Au2NaAg5 (Cmmm)
functional: DFT-PBEsol
volume of the unit cell: 273.3 Å³
number of formula units Z: 2

orthorhombic CaNiGeSi (Cmcm, #63)
functional: DFT-r2SCAN
volume of the unit cell (Z = 4): 276.3 Å³

orthorhombic RuSbAs (Pmn2_1, #31)
functional: r2SCAN+rVV10
volume of the unit cell (6 atoms): 113.8 Å³
volume per atom: 18.96 Å³

orthorhombic GdRhTe (Pnma, #62)
functional: r2SCAN+rVV10
volume of the unit cell (Z = 4): 257.6 Å³

hexagonal TiWAl (P-6m2, #187)
functional: DFT-PBE
volume of the unit cell: 47.97 Å³
number of formula units Z: 1
volume per atom: 15.99 Å³

W2Ir3Ru3 (P-3m1)
functional: DFT (LDA)
volume of the unit cell: 222.0 Å³
number of atoms in the cell: 16

cubic perovskite RbGeI3
functional: r2SCAN+D3(BJ)
volume of the unit cell (5 atoms): 203.9 Å³

monoclinic Cs2Nb3O5F7 (C2/c, #15)
functional: DFT-r2SCAN
volume of the unit cell: 1214 Å³
number of formula units Z: 4